Within r²SCAN, La$_9$Co$_2$In$_3$ [P$\bar{3}$m1, No. 164] is found to have a reflectivity (450 nm) of 49 %, a reflectivity (550 nm) of 54 %, a reflectivity (633 nm) of 55 % and a reflectivity (650 nm) of 55 %.
NaCO2Cl [#12] was studied in r²SCAN, where its magnitude of e²qQ/h at the Cl site equals 2.51 MHz and its position of the highest-frequency peak in the chlorine NQR spectrum equals 1.26 MHz.
Within r²SCAN, SrB12Cl12 [P31c] is found to have a B–B nearest-neighbor distance of 1.77 angstrom, a nearest-neighbour B–Cl distance of 1.78 angstrom and a nearest-neighbour Sr–Cl distance of 3.23 angstrom.
Sm$_2$InTe [Cmcm, No. 63] was studied in Boltzmann equation in r2SCAN (remark: without scattering by electrons; metallic, and in good metals electrons carry most of the heat; the lattice part leaves out scattering by electrons, so may be too high), where its κ$_L$,max/κ$_L$,min at 300 K (r2SCAN, BTE) equals 2.12, its κ$_{lat}$ along the lowest-conductivity axis (T = 300 K, BTE, r²SCAN) equals 3.78 W/(m·K) and its r²SCAN-calculated mean κ$_{ph}$ at 300 K equals 6.5 W/(m·K).
Within r2SCAN+rVV10, Hf$_{0.47}$Zr$_{0.31}$Ti$_{0.22}$O$_2$ glass (remark: a learned potential made the glass) is found to have a density (d) of 7.112 g/cm^3, an E-modulus of 138.619 GPa, an avg. CN of cations of 6.355, a mean bond length ⟨d⟩ of 2.086 angstrom and a formation energy E$_f$ of -3.618 eV atom⁻¹.
Sr$_3$Te$_2$S [I4/mmm, No. 139] (for T = 300 K) was studied in r2SCAN+rVV10, where its κ$_L$ equals 3.5 W/(m·K), its isotopically pure lattice thermal conductivity equals 3.6 W/(m·K), its lattice thermal conductivity κ$_L$ for 100 nm grains equals 2.4 W/(m·K), its phononic thermal diffusivity equals 3.0 mm²/s, its volumetric heat capacity at constant volume equals 1.19 MJ/(m³ K) and its mode-heat-capacity-weighted average anharmonic linewidth as a percentage of frequency equals 5.2.
Ba2Zn2O2TeSe [P3m1] was studied in r2SCAN shifted to the HSE06 gap, where its real part of the refractive index at 589 nm with the electric field perpendicular to c equals 2.50 and its index of refraction along c at a wavelength of 589 nm equals 2.21.
Within r²SCAN, TaVMn$_2$Ir$_2$Al$_2$ [P$\bar{4}$m2, No. 115] (remark: metallic, and in good metals electrons carry most of the heat) is found to have a bulk-to-shear modulus ratio of 1.79, a longitudinal wave velocity of 6.02 km/s, a transverse wave speed c$_T$ of 3.41 km/s, an average sound speed v$_{avg}$ of 3.79 km/s, a Debye temperature T$_D$ of 475 K and a minimum lattice thermal conductivity κ$_{min}$ of 1.3 W/(m·K).
Within r²SCAN, Sc$_3$Ag$_3$Sb$_4$ [I$\bar{4}$3d, No. 220] is found to have an energy separation between the two highest valence bands of 0.00 eV.
LiTi3S6 [P-3m1] was studied in r2SCAN+rVV10, where its position of the reflectivity dip equals 400 nm and its reflectivity at the dip equals 25 %.
Within r2SCAN+rVV10, KTlBe$_2$Cl$_6$ [C2/c, No. 15] is found to have an electric field gradient V$_{zz}$ at K of -1.32 ×10²¹ V/m², an asymmetry parameter of the electric field gradient at K of 0.66, a magnitude of e²qQ/h at the K site of 1.92 MHz, a position of the highest-frequency peak in the potassium NQR spectrum of 1.03 MHz, an electric field gradient V$_{zz}$ at Tl of -7.00 ×10²¹ V/m² and an asymmetry parameter of the electric field gradient at Tl of 0.88.
Within BSE on r2SCAN, ZnHfN2 [P3m1] is found to have a X-ray linear dichroism (XLD) at the nitrogen K edge of 2.15 Mb and a BSE depth of the lowest-energy N K-edge XAS peak below the CBM of 0.5 eV.
Within r²SCAN, Al$_2$B$_4$As$_3$PSb$_2$ [Cm, No. 8] ([010] axis strained uniaxially by -1.5%) is found to have a V/N of 17.7 Å³/atom.
Within r2SCAN shifted to the HSE06 gap, ZnPtIrO$_6$ [P$\bar{3}$1c, No. 163] is found to have a theoretical excess of the optical onset over the energy gap of 0.01 eV, a lowest photon energy with direct absorption coefficient α$_{dir}$ ≥ 10 μm⁻¹ of 1.31 eV, a coefficient of direct absorption for 589 nm light of 53 per μm and an ideal solar cell efficiency for a 0.5 μm thick absorber with direct absorption only of 32.8 %.
Mn substituting for Ir (8-fold site) in Hf4Ir3Cu [I4/mmm] (1 in 12) was studied in r²SCAN, where its unit-cell parameter a equals 4.646 angstrom, its unit-cell parameter c equals 12.72 angstrom, its average of the 8 shortest interatomic distances from the doping site equals 2.769 angstrom and its volumetric strain based on volume per atom equals -1.472 %.
La$_2$Mg$_2$Ru [I4/mmm, No. 139] was studied in r²SCAN, where its La 5d partial density of states at the Fermi level per eV per La atom equals 0.85, its La 4f partial density of states at the Fermi level per eV per La atom equals 0.10 and its Ru 4d partial density of states at the Fermi level per eV per Ru atom equals 0.49.